First-principles data

With derived from AMSET without the carriers' screening of phonons (r2SCAN's bands fitted to HSE06's, with spin-orbit coupling), and from the phonons' Boltzmann equation (r2SCAN), we obtain for Al2GeS (I-42d) a dimensionless figure of merit at 900 K, optimized over hole concentration, with the phonon thermal conductivity scaled from 300 K of 0.56.
With derived from AMSET without the carriers' screening of phonons (r2SCAN's bands fitted to HSE06's, with spin-orbit coupling), and from the phonons' Boltzmann equation (r2SCAN), we obtain for beryllium arsenide (Be3As2) (P42/nmc) (temperature: 900, bands: hse06, carriers: holes, doping: 19) a dimensionless figure of merit at 900 K, optimized over hole concentration, with the phonon thermal conductivity scaled from 300 K of 0.51.
With derived from AMSET without the carriers' screening of phonons (r2SCAN's bands fitted to HSE06's, with spin-orbit coupling), and from the phonons' Boltzmann equation (r2SCAN), we obtain for MgHgSi2P4 (I-4) a dimensionless figure of merit at 900 K, optimized over hole concentration, with the phonon thermal conductivity scaled from 300 K of 0.95.